First-principles data

Hg3SnTe2Cl6 (space group C2/m) by r²SCAN+rVV10 => energy above hull 0.0 meV/atom, cohesive energy 2.37 eV/atom, density 5.62 g/cm³, formation energy with spin-orbit coupling -0.813 eV/atom
AgAlCr4Te8 (space group F-43m) by r²SCAN+rVV10 => energy above hull 0.0 meV/atom, cohesive energy 3.43 eV/atom, density 6.04 g/cm³, formation energy with spin-orbit coupling -0.431 eV/atom
CsPuSnCl6 (space group P312) by r²SCAN+U => energy above hull 37 meV/atom, density 3.35 g/cm³
InSb3(PO4)6 (space group Pc) by r²SCAN => energy above hull 0.0 meV/atom, cohesive energy 4.98 eV/atom, density 4.04 g/cm³, formation energy with spin-orbit coupling -2.076 eV/atom